At the r2SCAN level, Al9Ir2Ba (P6/mmm) shows a net moment of 0.00 μB per formula unit.